Calculated properties

When LiAlV4O8 in I-4, no. 82 is calculated with r2SCAN+U, the unit cell volume is 283.1 Å³ and the number of formula units Z is 2. We ran r2SCAN+D4 on SrBi2S4 in Cmcm, no. 63 and found that its unit cell volume (28 atoms) is 729.4 Å³. When In5NSb4 in R3m, no. 160 is calculated with DFT-PBEsol, the unit-cell volume (hexagonal axes, Z = 3) is 914.7 Å³ and the volume per atom is 30.49 Å³. When PbSiGe2 in P3m1, no. 156 is calculated with PET-OMAD-S (machine-learned potential), the unit cell volume is 104.6 Å³ and the number of formula units Z is 1. We ran r2SCAN+rVV10 on Dy9S8F11 in C2/m, no. 12 and found that its volume of the unit cell (112 atoms) is 1695 Å³. We ran DFT-PBEsol on GeSiCSn in Pmn21, no. 31 and found that its unit cell volume (8 atoms) is 134.4 Å³. When K2Zr(NH2)6 in R-3c, no. 167 is calculated with DFT-r2SCAN, the unit cell volume (hexagonal axes) is 1196 Å³ and the number of atoms in the cell is 126. When CsCl-type LaZn in Pm-3m is calculated with DFT-PBE, the unit cell volume (Z = 1) is 53.34 Å³. We ran DFT-PBEsol on Ga2Al4AsP2Sb3 in Pm, no. 6 and found that its volume of the unit cell (Z = 1) is 298.0 Å³. We ran DFT (LDA) on chalcopyrite ZnGeP2 and found that its unit cell volume (16 atoms) is 306.9 Å³. When FeRh4ZnIn2 in P4/mmm, no. 123 is calculated with DFT-r2SCAN, the unit-cell volume (Z = 1) is 119.2 Å³. When CuAl2-type Ta2Ni in I4/mcm is calculated with MACE-MPA-0 (machine-learned potential), the cell volume V (Z = 4) is 188.9 Å³. When Ba2PtAgN in P4/mmm is calculated with SOGGA, the unit cell volume is 122.5 Å³ and the number of atoms in the cell is 5. When IrZn5 in P3m1, no. 156 is calculated with DFT-PBEsol, the unit cell volume (Z = 13) is 1087 Å³. We ran DFT-r2SCAN on hcp Ru in P63/mmc, no. 194 and found that its volume of the unit cell (2 atoms) is 26.98 Å³ and its volume per atom is 13.49 Å³. We ran DFT-r2SCAN on ScYO3 in Cm, no. 8 and found that its unit-cell volume is 271.2 Å³, its number of formula units Z is 4 and its volume per atom is 13.56 Å³. When B1 YSb is calculated with DFT-PBEsol, the cell volume (Z = 4) is 229.2 Å³ and the volume per atom is 28.65 Å³. We ran DFT-r2SCAN on MgCu2 Laves phase and found that its unit cell volume is 336.7 Å³, its number of formula units Z is 8 and its volume per atom is 14.03 Å³. When ordered Cs0.75Rb0.25CO in Amm2, no. 38 is calculated with DFT-r2SCAN, the volume of the conventional unit cell (24 atoms) is 502.2 Å³. We ran MEAM (force field) on NiAl2 in P-3m1, no. 164 and found that its unit-cell volume (Z = 1) is 42.20 Å³. We ran GAM on LaScNi4In2 in P-6m2, no. 187 and found that its volume of the unit cell is 147.9 Å³ and its number of formula units Z is 1. We ran DFT-PBEsol on Ru4AgGa5 in P4/mmm and found that its unit cell volume is 138.9 Å³ and its number of formula units Z is 1. We ran GFN1-xTB (tight binding) on InGaAlP3 in P3m1, no. 156 and found that its cell volume V (Z = 1) is 139.3 Å³. When Pt3Au in Cmmm, no. 65 is calculated with DFT-PBEsol, the volume of the conventional unit cell (8 atoms) is 123.6 Å³.